DFT results

* Ta5Nb in R-3m: DFT-PBEsol unit-cell volume (hexagonal axes) 327.2 Å³, number of atoms in the cell 18
* Ti₆BGa₂ in P-62m: DFT-PBE unit-cell volume (9 atoms) 138.7 Å³, volume per atom 15.41 Å³
* PbUTe2O8 in P21/c: r²SCAN+rVV10 unit-cell volume 738.2 Å³, number of formula units Z 4
* K2ZnSnSe4 in I-42m: DFT-r2SCAN unit-cell volume 440.5 Å³, number of formula units Z 2